Calculated properties

Rb2ZnNiCl6 (P-3m1); HSE06 (remark: another spin order may be lower); total spin moment: 2.0 μB/formula unit
La3Mo4O12 (P1); r²SCAN+U; net moment: 0.00 μB/formula unit
Zr2NiP2 (P63/mmc); PBE; total spin moment: 0.00 μB/formula unit
CuCrO2 (R-3m, No. 166); r2SCAN (remark: in its own antiferromagnetic order); total spin moment per formula unit: 0.00 μB
NbMn3B2 (P6/mmm, No. 191); r2SCAN; net magnetic moment: 5.54 μB per formula unit
Nb3AsS6 (P6322, No. 182); r2SCAN; total magnetic moment per formula unit: 0.00 Bohr magnetons
Ta2Ga4C5 (R-3m, No. 166); r2SCAN; magnetic moment: 0.00 μB/formula unit
Ca3PN (Pm-3m, No. 221); r2SCAN; net magnetic moment: 0.00 μB per formula unit
Ni3Ga4Al3 (Im-3m, No. 229); r2SCAN; magnetic moment per formula unit: 0.00 μB
calcite-type ScBO3 (R-3c); r2SCAN; magnetic moment: 0.00 μB/formula unit
TlOsO3 (R-3, No. 148); r2SCAN; total magnetic moment per formula unit: 0.00 μB
CaC (C2/m, No. 12); vdW-DF-cx; magnetic moment per formula unit: 0.00 μB
NiIn18Mo2O36 (P1, No. 1); r2SCAN (remark: the magnetic order is undecided); magnetic moment per formula unit: 2.00 μB
SrBiO2Br (Pnma); HSE06+D3; magnetic moment: 0.00 μB/formula unit
NiTi2O5 (C2/c, No. 15); r²SCAN+U; total spin moment: 0.00 μB/formula unit
MnGeF4 (R-3m, No. 166); r²SCAN+rVV10 (remark: another spin order may be lower); magnetic moment: 5.00 μB per formula unit